First-principles data

Formula; Symmetry; Method; Remark; Result
NaSn2(AsO4)3; R-3; r2SCAN+rVV10; -; volume 14.0 Å³ per atom
CuAlO2–CuGaO2 alloy (50% CuGaO2) doped with Mg to 10^20.7 cm⁻³, grown at 1050 °C, anion share 0.6, copper share 1 and a hydrogen partial pressure of 10^0 bar, with a post-growth anneal at 500 °C; -; r2SCAN; "hydrogen from H2 or its compound with the anion, whichever gives it the lower chemical potential; in holes, at the solubility limit"; log10 of the doping limit per cm³ 21.00